{"formula": "NbIr₃ (110) grown on Ca₃SiO (100)", "xc": "r2SCAN+rVV10", "remark": "this method failed a lab check: work of separation", "interface separation energy [J/m^2]": 2.69}
{"formula": "Sb₂S₃ (100) grown on MgGeP₂ (001)", "xc": "r2SCAN+rVV10", "interface separation energy [J/m^2]": 0.59, "minimum atom–atom distance between film and substrate [Å]": 2.10, "interface dipole Δ [eV]": -0.15}